Task: estimate the r²SCAN result for CuGe2O5 (space group Pmma, #51).
Answer: volume of the conventional unit cell (16 atoms) 209.1 Å³

Task: estimate the HSE06+D3 result for Hf2ZrSn2Se10 (space group P-3m1, #164).
Answer: volume of the conventional unit cell 391.5 Å³, number of formula units Z 1 and volume per atom 26.10 Å³

Q: What does r²SCAN give for BiP4TaO10 (space group Pc, #7)?
A: The unit cell volume (Z = 2) is 472.3 Å³.

Q: What does GFN1-xTB (tight binding) give for Mo3SnS5Se3 (space group P3m1, #156) (remark: doubtful: it relaxed to a cell whose proportions differ from the given one's by over 8%)?
A: The volume of the unit cell is 218.4 Å³ and the number of atoms in the cell is 12.